TaWN in P3m1
functional: RPBE
theoretical E_gap: 0.00 eV

DyThN₂ in R3̄m
functional: r²SCAN
mean atomic volume: 16.0 A^3/atom